Mg$_2$ScSbO$_6$ (R3, #146), temperature: 300 | Boltzmann equation in PET-MAD, on a structure that the potential relaxed and DFT didn't | average lattice thermal conductivity at 300 K from the Boltzmann transport equation with a machine-learned potential: 12.39 W/m-K | κ$_L$ along the highest-κ$_L$ direction (BTE, MLIP, 300 K): 12.66 W/m-K | Boltzmann-transport lattice thermal conductivity κ$_l$ along the poorest-conducting direction at 300 K from a machine-learned force field: 11.85 W/m-K | ratio of κ$_L$ along the most conductive direction to that along the least conductive at 300 K (Boltzmann transport, ML interatomic potential): 1.07 | orientation-averaged phonon thermal conductivity at 300 K excluding phonon-isotope scattering (BTE with MLIP force constants): 12.49 W/m-K | MLIP-predicted mean relative line width of the phonon modes at 300 K from the Peierls-Boltzmann equation: 1.12 %
HfGeO$_4$ (hafnium germanate) (I4$_1$/amd, #141), temperature: 300 | Boltzmann equation in PET-MAD, on a structure that the potential relaxed and DFT didn't | average lattice thermal conductivity at 300 K from the Boltzmann transport equation with a machine-learned potential: 13.88 W/m-K | κ$_L$ along the highest-κ$_L$ direction (BTE, MLIP, 300 K): 16.42 W/m-K | Boltzmann-transport lattice thermal conductivity κ$_l$ along the poorest-conducting direction at 300 K from a machine-learned force field: 12.61 W/m-K | ratio of κ$_L$ along the most conductive direction to that along the least conductive at 300 K (Boltzmann transport, ML interatomic potential): 1.30 | orientation-averaged phonon thermal conductivity at 300 K excluding phonon-isotope scattering (BTE with MLIP force constants): 14.00 W/m-K | MLIP-predicted mean relative line width of the phonon modes at 300 K from the Peierls-Boltzmann equation: 1.28 %
Ba$_2$V$_3$O$_9$ (P2$_1$, #4), temperature: 300 | Boltzmann equation in PET-OMat, on a structure that the potential relaxed and DFT didn't (remark: without scattering by spins) | average lattice thermal conductivity at 300 K from the Boltzmann transport equation with a machine-learned potential: 0.809 W/m-K | κ$_L$ along the highest-κ$_L$ direction (BTE, MLIP, 300 K): 1.04 W/m-K | Boltzmann-transport lattice thermal conductivity κ$_l$ along the poorest-conducting direction at 300 K from a machine-learned force field: 0.62 W/m-K | ratio of κ$_L$ along the most conductive direction to that along the least conductive at 300 K (Boltzmann transport, ML interatomic potential): 1.67 | orientation-averaged phonon thermal conductivity at 300 K excluding phonon-isotope scattering (BTE with MLIP force constants): 0.81 W/m-K | κ$_L$ along a at 300 K (MLIP, BTE): 0.63 W/m-K
CsW$_3$Br$_3$Cl$_4$ (R3, #146), temperature: 300 | Boltzmann equation in PET-MAD, on a structure that the potential relaxed and DFT didn't | average lattice thermal conductivity at 300 K from the Boltzmann transport equation with a machine-learned potential: 0.17 W/m-K | κ$_L$ along the highest-κ$_L$ direction (BTE, MLIP, 300 K): 0.19 W/m-K | Boltzmann-transport lattice thermal conductivity κ$_l$ along the poorest-conducting direction at 300 K from a machine-learned force field: 0.14 W/m-K | ratio of κ$_L$ along the most conductive direction to that along the least conductive at 300 K (Boltzmann transport, ML interatomic potential): 1.41 | orientation-averaged phonon thermal conductivity at 300 K excluding phonon-isotope scattering (BTE with MLIP force constants): 0.17 W/m-K | MLIP-predicted mean relative line width of the phonon modes at 300 K from the Peierls-Boltzmann equation: 5.52 %